Simulation summary

RbLaZnBr6 in P-31c; r2SCAN+rVV10; electron effective mass m* 1.70 m_e